Calculated properties

Compound; Symmetry; Functional; Result
Ti3Pd4Zn4; Immm; r²SCAN; "unit cell volume 325.2 Å³; number of formula units Z 2"
Th4P3N2; C2/m; r²SCAN; "unit cell volume 401.4 Å³; number of formula units Z 2"
AlSb (aluminium antimonide); -; revPBE; unit cell volume (Z = 4) 244.9 Å³
Ca4SnAs; P4/mmm; BEEF-vdW; unit cell volume (6 atoms) 196.9 Å³
CuSeS3; P1; r²SCAN+rVV10; "unit cell volume (75 atoms) 1622 Å³; volume per atom 21.62 Å³"
MgGeN2 (magnesium germanium nitride); I-42d; SG4; "unit cell volume (Z = 4) 187.0 Å³; volume per atom 11.69 Å³"
ZrP2 (zirconium diphosphide); P6/mmm; PET-OMAD-S (machine-learned potential); "unit cell volume 47.74 Å³; number of atoms in the cell 3"
KAsF4; C2; r²SCAN+rVV10; "unit cell volume (12 atoms) 193.8 Å³; volume per atom 16.15 Å³"
Sr3Mg2Al9; Immm; r²SCAN; "unit cell volume 637.8 Å³; number of atoms in the cell 28; volume per atom 22.78 Å³"
double perovskite barium calcium tungsten oxide; Fm-3m; GGA-PBEsol; "unit cell volume 590.0 Å³; number of formula units Z 4"
Ru3Ir; Pmm2; OFR2; unit cell volume (Z = 1) 54.28 Å³
AlSeH; P1; HSE06+D3(BJ); unit cell volume (Z = 2) 122.8 Å³
Sc2(CN2)3 (scandium carbodiimide); C2/m; r²SCAN+D4; "unit cell volume (22 atoms) 293.5 Å³; volume per atom 13.34 Å³"
Pb3Br7; C2/m; r²SCAN+rVV10; "unit cell volume 1290 Å³; number of atoms in the cell 40"
ScOsB2; Pnma; r²SCAN; unit cell volume (Z = 4) 180.2 Å³
TiTaMo4; P2/m; LDA; "unit cell volume 92.38 Å³; number of formula units Z 1"
Ti15Sn4OsO40; P-1; r²SCANh; "unit cell volume (Z = 1) 641.4 Å³; volume per atom 10.69 Å³"
NbPd8; I4/mmm; r²SCAN; "unit cell volume 270.9 Å³; number of formula units Z 2"
filled skutterudite LaFe4Sb12; -; B3LYP; "unit cell volume 841.2 Å³; number of atoms in the cell 34"
LiScSi; F-43m; GGA-PBE; "unit cell volume (12 atoms) 245.9 Å³; volume per atom 20.49 Å³"
CaSrSTe; R3m; rSCAN; "unit cell volume (hexagonal axes) 358.6 Å³; number of formula units Z 3; volume per atom 29.89 Å³"
Hf2MnRh; P4/mmm; rSCAN; "unit cell volume (Z = 1) 65.26 Å³; volume per atom 16.32 Å³"
MgCd2ZnS3O; Pm; GGA-PBEsol; unit cell volume (Z = 1) 161.0 Å³
HfNbSnC; P-3m1; r²SCAN; unit cell volume (8 atoms) 132.8 Å³
LaScCS; R3m; HSE12s; "unit cell volume (hexagonal axes) 229.0 Å³; number of atoms in the cell 12"
Ca4AlGa3O10; Fmm2; HSE; unit cell volume (72 atoms) 870.8 Å³
PaB12; Fm-3m; r²SCAN+rVV10; "unit cell volume 420.2 Å³; number of formula units Z 4"
AgBiZnF6; P-31c; r²SCAN; "unit cell volume 275.2 Å³; number of formula units Z 2"
TiTaNi2Al2Si2; Pmm2; HSE; "unit cell volume 110.8 Å³; number of atoms in the cell 8; volume per atom 13.85 Å³"
KTiPSe5; C2/m; PET-OMAD-S (machine-learned potential); unit cell volume (32 atoms) 866.2 Å³
ordered Sn0.5Ge0.5O2; Pbcn; r²SCAN; "unit cell volume 253.4 Å³; number of atoms in the cell 24"
CsTlO2; R-3m; r²SCAN; "unit cell volume (hexagonal axes) 221.4 Å³; number of formula units Z 3"